DFT results

compound  space group  theory  volume of the conventional unit cell [Å³]  number of atoms in the cell  volume per atom [Å³]
CaMgSe8Te2  #82  PBEsol  615.8  24  25.66